DFT results

SrMg4O5 (No. 71)
functional: r2SCAN meta-GGA
magnetic moment: 0.00 μB per formula unit

Sr7NiRu8F48 (No. 1)
functional: r2SCAN meta-GGA
remark: the magnetic order is undecided
magnetic moment: 14.00 μB per formula unit

Mn4Al3Zn (No. 229)
functional: DFT (PBEsol)
remark: another spin order may be lower
magnetic moment: 8.35 μB per formula unit

BaCr6S8 (No. 148)
functional: r2SCAN meta-GGA
magnetic moment: 0.00 μB per formula unit

Ni5InAl2 (Cmmm)
functional: r2SCAN meta-GGA
magnetic moment: 0.00 μB per formula unit

wurtzite-stannite Cu2CdGeS4
functional: r2SCAN meta-GGA
magnetic moment: 0.00 μB per formula unit

CsCl-type RbI
functional: r²SCAN+rVV10
magnetic moment: 0.00 μB per formula unit

CoAlNO (Pmc21)
functional: DFT (PBEsol)
remark: not the ground state
magnetic moment: 2.93 μB per formula unit

Ta3ReTc2 (No. 164)
functional: r2SCAN meta-GGA
magnetic moment: 0.00 μB per formula unit

Au2AgCoIn2 (No. 115)
functional: DFT-LDA
remark: not the ground state
magnetic moment: 1.46 μB per formula unit

CuSiO3 (No. 148)
functional: DFT (PBEsol)
remark: other calculations of this phase find no net moment
magnetic moment: 1.0 μB per formula unit

Tl2SrCl4 (No. 123)
functional: r²SCAN+rVV10
magnetic moment: 0.00 μB per formula unit

VFe6Co (I4/mmm)
functional: r2SCAN meta-GGA
magnetic moment: 14.97 μB per formula unit

Mn2FeCo3AlSi (No. 25)
functional: r2SCAN meta-GGA
magnetic moment: 8.0 μB per formula unit

NaAlO2 (No. 129)
functional: r2SCAN meta-GGA
magnetic moment: 0.00 μB per formula unit

SmPtCu4 (No. 216)
functional: r2SCAN meta-GGA
remark: 4f moments left out
magnetic moment: 0.00 μB per formula unit

double perovskite LiSr2ReO6 (No. 87)
functional: DFT (PBE)
magnetic moment: 0.00 μB per formula unit

GeW7S16 (P-6m2)
functional: HSE06+D3
magnetic moment: 0.00 μB per formula unit

Ni2Cr2O7 (P-31m)
functional: r²SCAN+rVV10
magnetic moment: 0.00 μB per formula unit

HgBe7Te8 (No. 5)
functional: r²SCAN+rVV10
magnetic moment: 0.00 μB per formula unit

MgZr6Fe2 (No. 71)
functional: r2SCAN meta-GGA
magnetic moment: 0.00 μB per formula unit

Ti3FeCo4 (P4/mmm)
functional: r2SCAN meta-GGA
magnetic moment: 7.41 μB per formula unit

Sr2LuTaO6 (P21/c)
functional: HSE06 hybrid DFT
magnetic moment: 0.00 μB per formula unit

Cs3Ba6Ge2Cl7 (No. 162)
functional: r²SCAN+rVV10
magnetic moment: 0.00 μB per formula unit

Fe3Be8Al (No. 122)
functional: r2SCAN meta-GGA
magnetic moment: 5.59 μB per formula unit

GeSiSe4 (No. 14)
functional: r²SCAN+rVV10
magnetic moment: 0.00 μB per formula unit

Al2VO(BO3)2 (No. 155)
functional: r²SCAN+U
magnetic moment: 0.00 μB per formula unit

Th2Zn17-type Sm2Fe15Al2 (No. 166)
functional: r2SCAN meta-GGA
remark: 4f moments left out
magnetic moment: 36.91 μB per formula unit

hexagonal NiSe (No. 194)
functional: r²SCAN+rVV10
magnetic moment: 0.00 μB per formula unit

Lu4Cu3AuO12 (Pm)
functional: r2SCAN meta-GGA
magnetic moment: 0.00 μB per formula unit

TlOs(SO4)2 (No. 12)
functional: r2SCAN meta-GGA
magnetic moment: 0.00 μB per formula unit

LuBiCl6 (No. 31)
functional: r²SCAN+rVV10
magnetic moment: 0.00 μB per formula unit